DFT (LDA) predicts that tetragonal FePtCu$_{2}$ [I$\bar{4}$m2, tetragonal] has a volume of 12.0 Å³ per atom.
r2SCAN with HSE06 band edges predicts that a substitutional F impurity at the O site in cation-ordered rock-salt lithium orthoniobate (on the 24g position, fractional coordinates 0.12, 0.12, 0.64) has an emission width at 300 K (hole capture at charge 0) of 0.72 eV.
DFT-HSE06 gives CaO [Pm-3m] (at 4 GPa) a calculated smallest direct gap of 4.836 eV and a hole mass (harmonic mean over directions) of 0.708 m_e. In the lab, CaO (phase not stated) at ambient pressure shows a smallest direct gap of 6.88 eV (2 K, at X).
r2SCAN+rVV10 gives La4SnTe2Se [P2/m] a mean Bader basin volume (La) of 24.7 Å³, a mean Bader basin volume (Sn) of 43.2 Å³, a mean Bader basin volume (Te) of 43.1 Å³ and a mean Bader basin volume (Se) of 35.2 Å³.
DFT-r2SCAN predicts that Zr3GeO8 [I-42m] (+0.75% shear strain between [001] and [110]) has a mean distance to the nearest neighbour of 1.943 Å, a shortest distance from O to its first shell of neighbours of 1.775 Å and a longest distance from O to its first shell of neighbours of 2.184 Å.
DFT-r2SCAN gives tetragonal BiScNbO$_{6}$ [P4$_{2}$nm, tetragonal] a permittivity at 633 nm (ε1) of 6.7 and a permittivity at 633 nm (ε2) of 3.1.
DFT-r2SCAN gives tetragonal WMn$_{3}$Pt$_{12}$ [P4/mmm, tetragonal] a site moments (W) of 0.18 μB.
r2SCAN+U predicts that monoclinic K$_{3}$Co$_{2}$PaO$_{6}$ [C2/m, monoclinic] has an energy above hull of 58 meV/atom, a density of 5.51 g/cm³ and a formation energy with spin-orbit coupling of -2.206 eV/atom.
rVV10 predicts that triclinic C$_{6}$H$_{6}$Cl$_{6}$FeO$_{9}$Ru$_{2}$ [P$\bar{1}$, triclinic] has a magnetic moment of 0.13 μB per atom.
DFT-r2SCAN predicts that orthorhombic Rh$_{2}$SnSi [Pmmn, orthorhombic] has a states at the Fermi level of 0.29 per eV per atom.
DFT-r2SCAN gives triclinic Zn$_{2}$WO$_{5}$ [P$\bar{1}$, triclinic] (spin polarisation off) a volume of 11.9 Å³ per atom.
r2SCAN+rVV10 gives Sr4P [Fdd2] a formation energy of -0.58 eV per atom.